| formula | symmetry | theory | shear elastic modulus [GPa] | Young's modulus [GPa] |
|---|---|---|---|---|
| Y2NiSi3 | C2221 | r2SCAN | 76 | 186 |